Simulation summary

Within DFT (r2SCAN), CoNiPt [P21/m] is found to have a volume of the conventional unit cell (6 atoms) of 74.94 Å³ and a volume per atom of 12.49 Å³.
B2 KCl [Pm-3m] was studied in r2SCAN+D3(BJ), where its cell volume V (Z = 1) equals 51.95 Å³.
Within DFT (r2SCAN), intermetallic ScCr<sub>2</sub>Al<sub>4</sub> [I4/mmm] is found to have a volume of the conventional unit cell of 224.7 Å³, a number of formula units Z of 2 and a volume per atom of 16.05 Å³.
WReS<sub>3</sub>Se [P3m1] was studied in PBE+D3(BJ), where its volume of the unit cell equals 213.6 Å³ and its number of atoms in the cell equals 12.